Formula & Symmetry & Theory & Result \\
\hline
Ca2Pd3AuIn2 & P3m1 & r2SCAN meta-GGA & C$_{11}$ 132 GPa; C$_{12}$ 80.1 GPa; C$_{13}$ 51.6 GPa; C$_{33}$ 95.9 GPa; C$_{44}$ 29.1 GPa; C$_{14}$ 1.9 GPa \\
MgFeSn2O6 & P1 & r²SCAN+U & C$_{24}$ 4.2 GPa; C$_{25}$ -9.9 GPa; C$_{26}$ -1.4 GPa; C$_{34}$ 1.5 GPa; C$_{35}$ -10.3 GPa; C$_{36}$ -1.8 GPa \\
FeGe$_{2}$O$_{7}$Y & C2/m & r²SCAN+U & C$_{11}$ 252 GPa; C$_{12}$ 111 GPa; C$_{13}$ 95.3 GPa; C$_{22}$ 139 GPa; C$_{23}$ 69.7 GPa; C$_{33}$ 197 GPa \\
BiGaLaSb & C222$_{1}$ & r²SCAN+rVV10 & C$_{44}$ 30.2 GPa; C$_{55}$ 58.2 GPa; C$_{66}$ 31.7 GPa \\
Mg5GaSn6 & Cmmm & r2SCAN meta-GGA & C$_{44}$ 11.8 GPa; C$_{55}$ 9.3 GPa; C$_{66}$ 14.1 GPa \\
Ti4CAs2N & P-3m1 & r2SCAN meta-GGA & C$_{11}$ 272 GPa; C$_{12}$ 136 GPa; C$_{13}$ 135 GPa; C$_{33}$ 330 GPa; C$_{44}$ 161 GPa; C$_{14}$ -1.0 GPa \\
TeTi$_{5}$ & Cmmm & r2SCAN meta-GGA & C$_{44}$ 69.1 GPa; C$_{55}$ 106 GPa; C$_{66}$ 51.7 GPa \\
Cu$_{4}$Ge$_{4}$Sr$_{3}$ & Immm & r2SCAN meta-GGA & C$_{44}$ 39.0 GPa; C$_{55}$ 36.7 GPa; C$_{66}$ 33.3 GPa \\